Calculations on Hg2 Na3 in P4$_2$/mnm, no. 136 with PBE yield a total spin moment of 0.00 μB/formula unit.

With r2SCAN+U, we obtain for Mn1 O4 Sr1 in P2$_1$/c, no. 14 (remark: the magnetic order is undecided) a total spin moment of 1.00 μB/formula unit.

Calculations on Fe1 Ge2 Mn2 Ni1 in Amm2, no. 38 with HSE06 (remark: another spin order may be lower) yield a total spin moment of 9.52 μB/formula unit.

With r2SCAN, we obtain for Lu2 Nd1 Ni9 in R$\bar{3}$m, no. 166 (remark: 4f moments left out) a total spin moment of 1.94 μB/formula unit.

Calculations on Fe1 O3 Ti1 in Pm$\bar{3}$m, no. 221 with PBEsol (remark: doubtful; another spin order may be lower) yield a total spin moment of 1.07 μB/formula unit.

With r2SCAN, we obtain for Be2 C1 Mg1 N6 Ti5 in R3m, no. 160 a total spin moment of 0.00 μB/formula unit.

With PBE, we obtain for NiAs-type FeSe (remark: other calculations of this phase find no net moment) a total spin moment of 2.41 μB/formula unit.

Calculations on Co5 Ni4 Pt1 in P3m1, no. 156 with PBEsol (remark: another spin order may be lower) yield a total spin moment of 11.40 μB/formula unit.

Calculations on Cs2ZnNp2S6 in C2/m with r2SCAN+rVV10 yield a total spin moment of 0.00 μB/formula unit.

Calculations on TiV3C2As2 in P3m1 with r2SCAN yield a total spin moment of 0.00 μB/formula unit.

Calculations on Cd4 Hg1 Te5 in I$\bar{4}$m2, no. 119 with r2SCAN+rVV10 yield a total spin moment of 0.00 μB/formula unit.

Calculations on Ba1 Mn1 O6 Pt1 in P312, no. 149 with BLYP (remark: other calculations of this phase find no net moment) yield a total spin moment of 1.02 μB/formula unit.

With r2SCAN, we obtain for B1 TiO a total spin moment of 0.00 μB/formula unit.

With r2SCAN, we obtain for Co8NiGe in Cmmm a total spin moment of 14.46 μB/formula unit.

With PBE+U, we obtain for Li1 O6 Sr1 V2 in Cmmm, no. 65 (remark: another spin order may be lower) a total spin moment of 1.0 μB/formula unit.

With PBEsol, we obtain for Te4 V2 Zn1 in C2/m, no. 12 (remark: another spin order may be lower) a total spin moment of 3.98 μB/formula unit.